DFT results

r²SCAN+U gives Cs₄Ag₃NpBr₁₂ (Im3̄m) an average atomic basin volume of cesium from Bader analysis of 40.5 Å³, an average atomic basin volume of silver from Bader analysis of 19.1 Å³, an average atomic basin volume of neptunium from Bader analysis of 19.1 Å³ and an average atomic basin volume of bromine from Bader analysis of 38.1 Å³.
r²SCAN+U predicts that CuFeSc2O5 (Pmn21) has a density of 4.60 g cm⁻³.
r²SCAN+rVV10 predicts that glassy B-H-N (32 at.% H and 31 at.% N, balance B, mass density 2.618 g cm⁻³) (remark: a learned potential made the glass; the glass is under strong stress; this method failed its lab check; its conductivities tend to be low) has a harmonic (Allen-Feldman) thermal conductivity at 600 K of 2.48 W m-1 K-1.
r²SCAN with HSE06 band edges predicts that substitutional Ni on the vanadium site (Ni(V)) in LaV₂O₆(IO₃) (Pbcm) (equilibrated with the material's decomposition phases, lattice site 4c (0.47, 0.25, 0)) has an E_form at the VBM (q = +3) of -0.07 eV, an E_form at the VBM (q = +2) of 0.00 eV, an E_form at the VBM (q = 0) of 2.37 eV, an E_form at the VBM (q = -1) of 4.24 eV and an E_form at the VBM (q = -2) of 6.14 eV.
r2SCAN predicts that NaLi₆BiO₆ (R3̄m) has an E above hull of 0.0 meV atom⁻¹, a cohesive energy of 3.93 eV atom⁻¹, a density of 4.22 g cm⁻³ and a spin-orbit-corrected formation energy per atom of -1.765 eV atom⁻¹.
r2SCAN predicts that LaPd₄B (P6/mmm) has a formation energy per atom of -0.7 eV atom⁻¹.
r²SCAN+rVV10 predicts that CuBr₂·4H₂O (P2₁/c) has a net magnetization of 0.0 μB/atom.
r2SCAN predicts that La₃ZnGa₂ (P4/mmm) has a reflectivity at 450 nm of 62 %, a reflectivity at 550 nm of 63 %, a reflectivity at 633 nm of 56 % and a reflectivity at 650 nm of 57 %.
r2SCAN gives Ir₉HgAl₈ (P4/nmm) a formation energy per atom of -0.9 eV atom⁻¹.
TM gives BaMnO₂ (P3₁21) a net magnetization of 1.2 μB/atom.
r2SCAN predicts that BaAl₄O₇ (C2/c) has an E above hull of 17 meV atom⁻¹, a cohesive energy of 6.33 eV atom⁻¹ and a density of 3.58 g cm⁻³.
rev-vdW-DF2 predicts that CaRu₂Al₃ (P4/mmm) has an atomic volume of 17 Å³ per atom.
r²SCAN+rVV10 predicts that glassy Nb₀.₆₂La₀.₃₈O₂.₁₂ (remark: a learned potential made the glass) has a harmonic vibrational heat capacity per unit mass at 100 K of 0.186 J g⁻¹ K⁻¹, a harmonic vibrational heat capacity per unit mass at 150 K of 0.270 J g⁻¹ K⁻¹, a harmonic vibrational heat capacity per unit mass at 200 K of 0.333 J g⁻¹ K⁻¹, a harmonic vibrational heat capacity per unit mass at 250 K of 0.379 J g⁻¹ K⁻¹, a harmonic vibrational heat capacity per unit mass at room temperature of 0.413 J g⁻¹ K⁻¹ and a harmonic vibrational heat capacity per unit mass at 400 K of 0.457 J g⁻¹ K⁻¹.
r²SCAN+rVV10 predicts that CsInI₄ (P2₁/c) has a bulk modulus B0 of 10 GPa.
r²SCAN+rVV10 gives HoSb (Fm-3m) an imaginary dielectric function ε2 (interband only) at 0.5 eV of 3.7, an imaginary dielectric function ε2 (interband only) at 0.75 eV of 1.1, an imaginary dielectric function ε2 (interband only) at 1 eV of 9.8, an imaginary dielectric function ε2 (interband only) at 1.25 eV of 16, an imaginary dielectric function ε2 (interband only) at 1.5 eV of 13 and an imaginary dielectric function ε2 (interband only) at 2 eV of 12.
HSE06 gives Sb on Ge's site in Y3CuGeSe7 (P63) a (+1/0) level relative to the valence band maximum of 1.24 eV, a (+1/0) level's depth below the conduction band minimum of 0.82 eV, a (0/-1) level relative to the valence band maximum of 1.39 eV and a (0/-1) level's depth below the conduction band minimum of 0.67 eV.
r2SCAN gives ordered EuS₀.₂₅Te₀.₇₅ (C2/m) an electronic density of states near the Fermi level (within about 0.2 eV) of 1.374 states/eV per atom, a spin polarization P close to the Fermi level of 99.79 % and a highest spin moment of any atom of 6.907 μB.
r2SCAN gives KRhSeS (R3m) an E above hull of 20 meV atom⁻¹, a cohesive energy of 3.83 eV atom⁻¹ and a density of 4.86 g cm⁻³.
r²SCAN+rVV10 gives VMoTe₄ (P6̄m2) an absolute value of the nuclear quadrupole coupling constant of molybdenum of 4.05 MHz and a highest nuclear quadrupole resonance frequency of molybdenum of 1.21 MHz.
r²SCAN+rVV10 predicts that La₂Y₂S₃ (C2/m) has an elastic constant C44 of 39.4 GPa, an elastic constant C55 of 36.4 GPa, an elastic constant C66 of 63.0 GPa, an elastic constant C15 of 9.0 GPa, an elastic constant C25 of -7.5 GPa and an elastic constant C35 of 15.3 GPa.
PBEsol predicts that GaAl2Sb3 (P3m1) has an atomic volume of 29 Å³ per atom.
r2SCAN gives ZrPd₁₂Bi₃ (P4/mmm) an average atomic basin volume of zirconium from Bader analysis of 12.4 Å³, an average atomic basin volume of palladium from Bader analysis of 16.8 Å³ and an average atomic basin volume of bismuth from Bader analysis of 19.0 Å³.
HSE06 gives TlAg₂PdBr₈ (P2/m) a computed band gap in one spin channel of 0.59 eV.
r2SCAN gives Ca11AlAs9 (Iba2) an E above hull of 0.0 meV atom⁻¹, a cohesive energy of 3.84 eV atom⁻¹ and a density of 3.66 g cm⁻³.
r2SCAN gives NiSi(001) contact to Si(001) with nitrogen substituted for silicon at the interface (impurity sheet density 1.12×10¹⁴ cm⁻²) (remark: another sort of site lies lower; a nearly equal site gives another shift; an idealized interface; this method failed its lab check) a ΦBn of 0.58 eV and a Schottky barrier height for holes of 0.20 eV.
r²SCAN with spin–orbit coupling predicts that holes in n = 2 Ruddlesden–Popper Sr₃Ti₂O₇ has a maximum power factor per unit relaxation time (PF/τ) at 600 K of 33 ×10¹⁰ W/(m K² s) and a maximum power factor per unit relaxation time (PF/τ) at 900 K of 46 ×10¹⁰ W/(m K² s).
r2SCAN predicts that a (001) slab of TbGa (Cmcm) (top layer TbGa, then TbGa) has a mean in-plane tensile surface stress of 0.9 N/m.
r²SCAN+rVV10 gives (NH₄)₂HPO₄ (P2₁/c) an elastic constant C44 of 15.2 GPa, an elastic constant C55 of 8.8 GPa, an elastic constant C66 of 13.3 GPa, an elastic constant C15 of 0.2 GPa, an elastic constant C25 of -1.8 GPa and an elastic constant C35 of -3.6 GPa.
r2SCAN gives LaCu₄Si₂ (Cmmm) a net magnetization of 0.0 μB/atom.
r²SCAN+rVV10 predicts that arsenic trisulfide (R3̄m) has an electron DOS effective mass of 0.52 m0, a conduction band effective density of states Nc at room temperature of 9.4e+18 per cm³, an energy difference between the first and second conduction bands of 0.18 eV, a hole effective mass mh* of 0.56 m0, a valence band DOS mass of 2.5 m0 and a valence-band effective DOS at room temperature of 9.7e+19 per cm³.
r2SCAN gives MnAuSn₂ (P3̄m1) a worst-axis ρ0λ of 22.0 ×10⁻¹⁶ Ω m².
r2SCAN gives silver hexafluorotantalate (P3̄1c) a mean longitudinal optical phonon energy of 35 meV.